Compound; Space group; Theory; Quadrupole splitting of ¹¹⁹Sn [mm/s]
Ba₄SnS₅; I4/m, #87; r²SCAN+rVV10; 0.23